Computed values

Formula & Symmetry & Method & Volume [Å³ per atom] \\
\hline
CsRbSrF4 & I4mm & r2SCAN & 23 \\
Tl2Sc2PaS6 & C2/m & r²SCAN+rVV10 & 26 \\